OsThSi3 in I4mm, No. 107 by r2SCAN meta-GGA -> average QTAIM atomic volume of Th 21.0 Å^3, average QTAIM atomic volume of Os 23.8 Å^3, average QTAIM atomic volume of Si 14.9 Å^3
VZnTl2F6 in Fm-3m, No. 225 by r2SCAN+U -> average QTAIM atomic volume of Tl 24.4 Å^3, average QTAIM atomic volume of Zn 8.4 Å^3, average QTAIM atomic volume of V 10.1 Å^3, average QTAIM atomic volume of F 12.7 Å^3
CaYAg10 in Pmmm by r2SCAN meta-GGA -> average QTAIM atomic volume of Ca 15.7 Å^3, average QTAIM atomic volume of Y 18.4 Å^3, average QTAIM atomic volume of Ag 21.2 Å^3
Ca2GaGeN in P21/m by r2SCAN meta-GGA -> average QTAIM atomic volume of Ca 14.0 Å^3, average QTAIM atomic volume of Ga 18.7 Å^3, average QTAIM atomic volume of Ge 35.2 Å^3, average QTAIM atomic volume of N 19.0 Å^3
Hf2MgCs2Te6 in C2/m, No. 12 by r2SCAN+rVV10 -> average QTAIM atomic volume of Cs 39.5 Å^3, average QTAIM atomic volume of Mg 6.8 Å^3, average QTAIM atomic volume of Hf 15.1 Å^3, average QTAIM atomic volume of Te 46.0 Å^3
PtAgAu2 in Cm by r2SCAN meta-GGA -> average QTAIM atomic volume of Pt 17.6 Å^3, average QTAIM atomic volume of Ag 14.8 Å^3, average QTAIM atomic volume of Au 17.4 Å^3
ordered HfRhSb0.5As0.5 in Pm, No. 6 by r2SCAN meta-GGA -> average QTAIM atomic volume of Hf 14.4 Å^3, average QTAIM atomic volume of Rh 20.7 Å^3, average QTAIM atomic volume of Sb 24.6 Å^3, average QTAIM atomic volume of As 22.1 Å^3
Rb4Mo5O15(SeO3)2·2H2O in C2, No. 5 by r2SCAN meta-GGA -> average QTAIM atomic volume of Rb 27.0 Å^3, average QTAIM atomic volume of Mo 9.4 Å^3, average QTAIM atomic volume of H 2.1 Å^3, average QTAIM atomic volume of Se 14.8 Å^3, average QTAIM atomic volume of O 16.7 Å^3